compound; space group; method; computed energy gap including spin-orbit interaction [eV]
Ba2Au6InSi; R-3m, no. 166; r2SCAN; 0.00
GeAsS3F; C2/m, no. 12; HSE06+D3; 2.89
K6PtAs2; R-3m; r2SCAN+rVV10; 0.00
TaPdSe5; Cmcm, no. 63; HSE06; 0.00